ordered Sc$_{0.75}$Ga$_{0.25}$N (R-3m); r2SCAN; unit cell volume (hexagonal axes, 24 atoms): 260.8 Å³
Ca2 Pt3 Si1 (R-3m); MACE-MPA-0 (machine-learned potential); unit cell volume (hexagonal axes, Z = 3): 327.8 Å³
sodium aurate (C2/m); r2SCAN; unit cell volume (8 atoms): 106.3 Å³
Al1 Lu1 (Pnma); r2SCAN+rVV10; unit cell volume (Z = 4): 185.3 Å³
In1 Th1 (Cmcm); r2SCAN; unit cell volume: 242.7 Å³; number of formula units Z: 4; volume per atom: 30.34 Å³
CdBeBr4 (P-42c); HSE06; unit cell volume (Z = 2): 382.4 Å³
Ag1 Fr1 Te3 Th1 (Cmcm); r2SCAN+rVV10; unit cell volume: 904.8 Å³; number of atoms in the cell: 24
Mo3 Ta1 (Fm-3m); PET-MAD-S 1.6 (machine-learned potential); unit cell volume: 258.9 Å³; number of formula units Z: 4